Q: What does r2SCAN give for a neutral Mn vacancy in YMn2SiN in Cmcm (Mn-rich)?
A: The unrelaxed E_form is 2.33 eV and the total magnetic moment change ΔM is 4 μ_B.